Q: What does r2SCAN + spin-orbit coupling give for Ni4PdPt [C2/m]?
A: The spin magnetisation is 0.64 T.